formula, symmetry, functional, cell volume V [Å³], number of formula units Z, volume per atom [Å³]
tetragonal ZnGa2SiP4, #121, PBEsol, 310.4, 2, 19.40